DFT results

Calculations on an isolated sheet of 2H-WSSe (space group #186) (1 ML) with PET-OMat-S+D3(BJ) (machine-learned potential) yield an energy of cleavage of 0.56 J/m2.
With r²SCAN+rVV10, we obtain for an isolated sheet of rhombohedral GeSb<sub>2</sub>Te<sub>4</sub> (GST124) (space group #160) (number of layers: 2) an energy of cleavage of 0.35 J/m2.
Calculations on an isolated sheet of trigonal SnO<sub>2</sub> (tin dioxide) (space group #164) (number of layers: 3) with PBE+D3(BJ) yield an energy of cleavage of 0.35 J/m2.
With r²SCAN+D3(BJ), we obtain for an isolated sheet of monoclinic Ga1 In3 S1 Se3 (space group #6) (1 ML) an energy of cleavage of 0.26 J/m2.